crystal	space group	case	theory	remark	result
Li$_{2}$CdGeCl$_{6}$	R3	-	r2SCAN	-	principal EFG component V$_{zz}$ at the Cd site 0.89 ×10²¹ V/m²; η of the EFG at Cd 0.00; principal EFG component V$_{zz}$ at the Ge site 0.35 ×10²¹ V/m²; η of the EFG at Ge 0.00; Ge NQCC (absolute value) 1.64 MHz; highest pure quadrupole resonance frequency of germanium 0.273 MHz
Ba2 Br2 F1 H1	P-4m2	-	PBEsol	-	formation energy per atom -2.39 eV/atom
SrCa(SO$_{4}$)$_{2}$	P-3m1	-	r2SCAN	-	dω_max/dP 4.0 cm-1/GPa; Grueneisen coefficient of the highest-lying vibrational mode 0.21; lowest Grüneisen parameter among modes from 50 cm-1 upward -18.4; K$_{0}$ 63 GPa
YCu5 on Ge(111)	-	-	r2SCAN	-	interfacial energy per unit area (γ$_{int}$) 0.21 J/m²
SnHgSe$_{2}$ (tin mercury selenide)	-	atomically thin sheet, bilayer, parallel stacking, Se over Se	HISS	-	calculated band gap E$_{g}$ 0.26 eV
BaVOF$_{4}$(110) surface	Fdd2	OF termination above F	r2SCAN+U	-	sphere-integrated magnetic moment of the topmost vanadium atoms 0.72 μB
amorphous aluminum strontium oxide (Sr/(Al+Sr) = 0.43)	-	-	r2SCAN	a learned potential made the glass	ε$_{s}$ 9.820
Sr$_{6}$In$_{5}$Ga intermetallic	Cmmm	-	r2SCAN	-	reflection dip wavelength λ$_{dip}$ 550 nm; reflectivity at the bottom of the spectral dip 51 %
Rb$_{2}$PtP$_{2}$ (rubidium platinum phosphide)	Cmcm	-	r2SCAN+rVV10	-	average volume per atom 28.1 Å^3/atom
CePO4	P21/c	-	r2SCAN+U	-	K/G 2.15; longitudinal sound velocity 6.11 km s⁻¹; transverse speed of sound 3.27 km s⁻¹; mean sound velocity v$_{m}$ 3.66 km s⁻¹; Debye characteristic temperature 468 K; minimum lattice contribution to the thermal conductivity 1.3 W/(m·K)
TiSnO4	I-4m2	at 600 K	r2SCAN	-	lattice component of thermal conductivity (κ$_{l}$) 4.4 W/(m·K); κ$_{L}$ (isotopically pure) 4.5 W/(m·K); lattice thermal conductivity of a polycrystal with 100 nm grains 3.8 W/(m·K); lattice contribution to the thermal diffusivity 1.5 mm²/s; heat capacity at constant volume (C$_{v}$) 3.01 MJ/(m³ K); specific-heat-weighted anharmonic phonon linewidth in percent of frequency 7.1
SrHgSn$_{2}$ intermetallic	Cmcm	-	PET-MAD-S 1.6 (machine-learned potential)	-	formation energy per atom -0.39 eV/atom